r²SCAN+rVV10 gives a-(In$_2$O$_3$)$_{0.373}$(SnO$_2$)$_{0.418}$(Al$_2$O$_3$)$_{0.119}$(ZnO)$_{0.09}$ (remark: a learned potential made the glass) a minimum thermal conductivity κ$_{min}$ at 300 K from the Cahill model of 0.93 W m⁻¹ K⁻¹, a high-temperature amorphous limit of thermal conductivity (Cahill–Pohl) of 1.0 W m⁻¹ K⁻¹, a v$_L$ of 5.04 km/s and a S-wave velocity of 2.61 km/s.

r²SCAN+rVV10 gives amorphous Ti48Ta25Nb7Te20 oxide (remark: a learned potential made the glass) a minimum thermal conductivity κ$_{min}$ at 300 K from the Cahill model of 0.84 W m⁻¹ K⁻¹, a high-temperature amorphous limit of thermal conductivity (Cahill–Pohl) of 0.91 W m⁻¹ K⁻¹, a v$_L$ of 4.37 km/s and a S-wave velocity of 2.37 km/s.

r²SCAN+rVV10 predicts that a-HfO$_2$–ZrO$_2$–SiO$_2$ (67 mol% HfO$_2$, 20 mol% ZrO$_2$, 13 mol% SiO$_2$) (remark: a learned potential made the glass) has a minimum thermal conductivity κ$_{min}$ at 300 K from the Cahill model of 0.96 W m⁻¹ K⁻¹, a high-temperature amorphous limit of thermal conductivity (Cahill–Pohl) of 1.1 W m⁻¹ K⁻¹, a v$_L$ of 5.00 km/s and a S-wave velocity of 2.65 km/s.

r²SCAN+rVV10 predicts that amorphous Zn28Ga27In23Sn22 oxide (remark: a learned potential made the glass) has a minimum thermal conductivity κ$_{min}$ at 300 K from the Cahill model of 0.96 W m⁻¹ K⁻¹, a high-temperature amorphous limit of thermal conductivity (Cahill–Pohl) of 1.1 W m⁻¹ K⁻¹, a v$_L$ of 5.22 km/s and a S-wave velocity of 2.65 km/s.

r²SCAN+rVV10 predicts that a-Si$_{0.73}$Al$_{0.27}$O$_{0.61}$N$_{0.84}$ (remark: a learned potential made the glass) has a minimum thermal conductivity κ$_{min}$ at 300 K from the Cahill model of 1.5 W m⁻¹ K⁻¹, a high-temperature amorphous limit of thermal conductivity (Cahill–Pohl) of 2.1 W m⁻¹ K⁻¹, a v$_L$ of 8.71 km/s and a S-wave velocity of 5.01 km/s.

r²SCAN+rVV10 predicts that a-Ge$_{10}$Sb$_{36}$Te$_{54}$ (at.%) (remark: a learned potential made the glass; its conductivities tend to be high) has a minimum thermal conductivity κ$_{min}$ at 300 K from the Cahill model of 0.24 W m⁻¹ K⁻¹, a high-temperature amorphous limit of thermal conductivity (Cahill–Pohl) of 0.25 W m⁻¹ K⁻¹, a v$_L$ of 2.27 km/s and a S-wave velocity of 1.20 km/s.

r²SCAN+rVV10 gives amorphous Zn50Ge26Si24 oxide (remark: a learned potential made the glass) a minimum thermal conductivity κ$_{min}$ at 300 K from the Cahill model of 0.95 W m⁻¹ K⁻¹, a high-temperature amorphous limit of thermal conductivity (Cahill–Pohl) of 1.1 W m⁻¹ K⁻¹, a v$_L$ of 5.06 km/s and a S-wave velocity of 2.62 km/s.

r²SCAN+rVV10 predicts that a-Si$_{0.59}$Sr$_{0.33}$Ca$_{0.08}$O$_{0.65}$N$_{0.63}$ (remark: a learned potential made the glass) has a minimum thermal conductivity κ$_{min}$ at 300 K from the Cahill model of 1.0 W m⁻¹ K⁻¹, a high-temperature amorphous limit of thermal conductivity (Cahill–Pohl) of 1.2 W m⁻¹ K⁻¹, a v$_L$ of 5.95 km/s and a S-wave velocity of 3.20 km/s.